Simulation summary

PdAgAuBi (F-43m, cubic) by r2SCAN -> reflectance at 450 nm 58 %, reflectance at 550 nm 65 %, reflectance at 633 nm 63 %, reflectance at 650 nm 61 %
V₄ZrC₄ (I4/m, tetragonal) by PET-MAD-S 1.6 (machine-learned potential) -> C44 94.58 GPa, Poisson's ratio (Voigt–Reuss–Hill average) 0.256, longitudinal sound speed in the polycrystalline material 7.803 km/s, polycrystalline transverse sound velocity 4.467 km/s, Debye temperature derived from elastic moduli 670.9 K
ZnPdTeO₆ (P-31c, trigonal) by r2SCAN+rVV10 -> formation enthalpy -1.06 eV per atom
Nb₃Sb (Pm-3n, cubic) by r2SCAN -> G 87 GPa, modulus of elasticity in tension 225 GPa
(001)-oriented ScAsS surface (P4/nmm, tetragonal) by r2SCAN -> specific surface energy 0.59 J/m2
MnPdPt₂ (I4/mmm, tetragonal) by r2SCAN -> ε″ (interband, 3 eV) 14, ε″ (interband, 5 eV) 4.8
V2Pd8Sb (C2/m) by r2SCAN -> formation enthalpy -0.30 eV per atom
Cs₂CaMgP₂ (P-4m2, tetragonal) by PBEsol -> electron band mass 0.29 m_e
NiTi₂S₄ (Cm, monoclinic) by r2SCAN -> first-neighbor distance r(Ni–S) 2.15 Å, first-neighbor distance r(Ti–S) 2.37 Å
La₂Pd₂Pt₄Si (I4/mmm, tetragonal) by r2SCAN -> calculated Eg (with SOC) 0.00 eV
Ga₂Au₂Sn (P3m1, trigonal) by OFR2 (remark: doubtful: it includes the strain energy of another functional's geometry) -> formation enthalpy -0.03 eV per atom
BeSiAsP (Cc, monoclinic) by r2SCAN+rVV10 -> theoretical density 3.36 g/cm³, energy relative to competing phases 3 meV per atom, atomisation energy per atom 4.20 eV per atom
MnAlSi (I4mm, tetragonal), electron carriers by r2SCAN+SOC (remark: The undoped crystal's own electrons and holes change the coefficient by 10 μV/K or more up to 10¹⁸ per cm³ at 600 K and up to 10¹⁹ at 900 K, and the second set's often at heavier doping and lower temperature too. Those values hang on the gap, and on giving electrons and holes the same relaxation time. HSE06 gives these bands a gap of 2.00 eV) -> thermopower S with 1e+18 carriers/cm³ at 600 K -757 uV/K, thermopower S with 1e+19 carriers/cm³ at 600 K -590 uV/K, thermopower S with 1e+20 carriers/cm³ at 600 K -392 uV/K, thermopower S with 1e+21 carriers/cm³ at 600 K -201 uV/K
Nb₄SnGeC₂ (P-6m2, hexagonal) by r2SCAN -> mean atomic volume 15.1 A^3/atom
Cr₂Rh₃Zn (Pmmm, orthorhombic) by r2SCAN+SOC -> magnetic anisotropy energy density 1.22 MJ/m³, E_MAE 0.31 meV per magnetic atom
ordered Hf₀.₇₅Zr₂.₂₅O (R32, rhombohedral) by r2SCAN -> calculated band gap 0.00 eV